First-principles data

According to HSEsol, ThRb2I6 (Fm-3m) has a calculated band gap of 3.81 eV.
At the HSE level, PdTlCl3 (Cmcm) shows a calculated band gap of 2.27 eV.